According to r2SCAN, AsU₂ (space group P2₁/m) has an average QTAIM atomic volume of U of 21.3 Å3 and an average QTAIM atomic volume of As of 23.1 Å3. At the r2SCAN level, FeGa₆La₂ (space group Fm3̄m) shows an average QTAIM atomic volume of La of 22.1 Å3, an average QTAIM atomic volume of Fe of 15.3 Å3 and an average QTAIM atomic volume of Ga of 20.2 Å3.